{"compound": "ScPt3Ga3", "space_group": "R-3", "system": "(0001) surface, 11.7 Å film", "method": "LDA", "remark": "doubtful: it includes the strain energy of another functional's geometry", "γ_surf [J/m^2]": 1.6}